Crystal; Symmetry; System; Method; Theoretical width of the largest electronic gap close to E_F [eV]; Theoretical electronic gap between occupied and empty levels [eV]
ordered Mg₀.₂₅Cd₀.₇₅Te; #121; Va_Cd⁰ center (site 2 of 2), simulation box of 32 atoms; DFT-r2SCAN; 1.675; 0.000